First-principles data

AlBe₆Cd₈LiTe₁₆ (P4̄) by r2SCAN+rVV10 -> volume of the conventional unit cell (Z = 1) 919.0 Å³